DFT results

Crystal, Symmetry, Method, Remark, Result
thallous bromide (TlBr), "F-43m, No. 216", DFT-PBE, -, unit-cell volume 422.5 Å³; number of atoms in the cell 8
CsAlWSi2N5, "P1, No. 1", r2SCAN+rVV10, -, unit-cell volume 854.4 Å³; number of atoms in the cell 40; volume per atom 21.36 Å³
La3Tl2Ga, P-3m1, DFT (r2SCAN), -, unit-cell volume 179.9 Å³; number of formula units Z 1
LuZn3, "Pnma, No. 62", DFT (r2SCAN), -, volume of the conventional unit cell 274.6 Å³; number of atoms in the cell 16
Zr3Ru2Cu, "Cmmm, No. 65", DFT-PBEsol, -, cell volume (12 atoms) 202.2 Å³
KBaIrP2, "Cmcm, No. 63", DFT-PBE, -, conventional cell volume (20 atoms) 510.6 Å³
MgAlGeN3, "Cc, No. 9", DFT (r2SCAN), -, conventional cell volume (Z = 4) 270.7 Å³
ZrNbWN5, "P-1, No. 2", DFT (r2SCAN), -, volume of the unit cell (32 atoms) 429.1 Å³; volume per atom 13.41 Å³
InAlS2, "Ima2, No. 46", DFT (LDA), -, unit cell volume 356.6 Å³; number of formula units Z 4; volume per atom 22.29 Å³
Zn4S3Te, "Pm, No. 6", PET-OMat-S (machine-learned potential), -, unit cell volume 179.2 Å³; number of atoms in the cell 8; volume per atom 22.40 Å³
Rb3CuSi4, "Pmmn, No. 59", DFT (r2SCAN), -, cell volume (16 atoms) 493.3 Å³
YSc2As3, "P4/mmm, No. 123", PET-MAD-S 1.6 (machine-learned potential), -, cell volume V 264.6 Å³; number of atoms in the cell 12
Zr4Se7S, Cm, r2SCAN+D3(BJ), -, unit cell volume (24 atoms) 613.9 Å³; volume per atom 25.58 Å³
ZnGe2SnO5, "P3m1, No. 156", rVV10, -, cell volume V 135.6 Å³; number of formula units Z 1; volume per atom 15.07 Å³
ZrMoCN, R3m, DFT (LDA), -, "cell volume V (hexagonal axes, Z = 3) 131.3 Å³"
V2Al, "Fmmm, No. 69", PET-MAD-S 1.6 (machine-learned potential), -, volume of the unit cell 166.4 Å³; number of atoms in the cell 12
Ga7NP6, "I-4m2, No. 119", GFN1-xTB (tight binding), -, conventional cell volume (Z = 2) 589.5 Å³
MoIr, "P-3m1, No. 164", DFT-PBEsol, -, unit cell volume 58.92 Å³; number of formula units Z 2
K2CdBr2F2, I4/mmm, r2SCAN+rVV10, -, cell volume 324.0 Å³; number of formula units Z 2
Pt2Ag2AlAs, P4mm, DFT-PBEsol, -, unit-cell volume 101.1 Å³; number of atoms in the cell 6
AgFe2SbTe4, "Aem2, No. 39", DFT (r2SCAN), doubtful: it relaxed to a cell whose proportions differ from the given one's by over 8%, unit-cell volume (Z = 4) 1013 Å³; volume per atom 31.66 Å³
Sr2Cu(AsO4)2, "C2/m, No. 12", r2SCAN+U, -, unit cell volume (Z = 2) 400.1 Å³
LaOs2B2, "Fddd, No. 70", DFT (r2SCAN), -, unit cell volume 615.2 Å³; number of atoms in the cell 40
zinc-blende aluminum arsenide, -, DFT (LDA), -, volume of the unit cell (Z = 4) 179.0 Å³
Sc6WO12, "R-3, No. 148", HISS, -, "cell volume (hexagonal axes, 57 atoms) 639.3 Å³"
CrRu2Rh2, "R-3m, No. 166", DFT (r2SCAN), -, "cell volume (hexagonal axes, 15 atoms) 203.8 Å³; volume per atom 13.59 Å³"
AlInO3, R-3, DFT-PBEsol, -, cell volume V (hexagonal axes) 316.8 Å³; number of atoms in the cell 30
MgNi3F8, "R-3m, No. 166", r2SCAN+U+rVV10, -, unit cell volume (hexagonal axes) 402.5 Å³; number of atoms in the cell 36; volume per atom 11.18 Å³
FrKCl2, "R-3m, No. 166", LDA+SOC, -, "conventional cell volume (hexagonal axes, Z = 3) 406.2 Å³"
HgPb3S4, "P-43m, No. 215", N12-SX, -, volume of the unit cell 265.5 Å³; number of formula units Z 1
MgCoO2, R-3m, rigid-ion Morse (force field), -, cell volume V (hexagonal axes) 114.5 Å³; number of formula units Z 3
PdAl, P213, DFT (r2SCAN), -, conventional cell volume 115.1 Å³; number of atoms in the cell 8